Calculated properties

When rhombohedral Al₂PAs (R3m) is calculated with SevenNet-l3i5 (machine-learned potential), the volume of the conventional unit cell (hexagonal axes) is 264.1 Å³ and the number of formula units Z is 3.
When orthorhombic LaSc₂O₄ (Cmcm) is calculated with r2SCAN, the conventional cell volume (28 atoms) is 356.4 Å³ and the volume per atom is 12.73 Å³.
We ran r2SCAN on monoclinic ScHf₃TiMoN₆ (C2) and found that its volume of the conventional unit cell is 264.0 Å³ and its number of formula units Z is 2.
We ran PBEsol on orthorhombic WMn (Cmm2) and found that its volume of the unit cell (12 atoms) is 160.6 Å³.
When tetragonal Cs₂CuI₂Br₄ (I4/mmm) is calculated with r2SCAN+rVV10, the cell volume (Z = 2) is 637.4 Å³.
When Ba4TlCdSn2 (R-3m) is calculated with PBE, the cell volume (hexagonal axes) is 927.5 Å³ and the number of formula units Z is 3.
We ran r2SCAN on PrAsO4 (I41/a) and found that its conventional cell volume is 306.4 Å³ and its number of atoms in the cell is 24.
When trigonal Hg₄SeTe₃ (P3m1) is calculated with PET-OMAD-S (machine-learned potential), the unit cell volume (8 atoms) is 265.3 Å³.
When orthorhombic AlPt (Pmma) is calculated with PBEsol, the volume of the unit cell (4 atoms) is 57.29 Å³ and the volume per atom is 14.32 Å³.
We ran PET-OMat-S+D3(BJ) (machine-learned potential) on Bi2S2Se (R-3m) and found that its volume of the conventional unit cell (hexagonal axes) is 399.5 Å³ and its number of atoms in the cell is 15.
We ran r2SCAN+rVV10 on Cu2ZnAs2 (P3m1) and found that its unit cell volume is 256.5 Å³ and its number of atoms in the cell is 15.
We ran r2SCAN on tetragonal Cu₅Ag₃ (I4/mmm) and found that its cell volume is 219.4 Å³ and its number of atoms in the cell is 16.
We ran r2SCAN on CuPt-ordered GaAlAs₂ and found that its cell volume (hexagonal axes) is 273.9 Å³ and its number of atoms in the cell is 12.
We ran r2SCAN on monoclinic Ca₂PdZn (P2₁/m) and found that its unit-cell volume is 198.7 Å³ and its number of atoms in the cell is 8.
When orthorhombic KLuHf₂O₆ (Pmn2₁) is calculated with PBE, the conventional cell volume (20 atoms) is 264.4 Å³ and the volume per atom is 13.22 Å³.
We ran HISS+SOC on tetragonal CuHg₂GaSe₄ (I4̄2m) and found that its unit cell volume (16 atoms) is 399.8 Å³.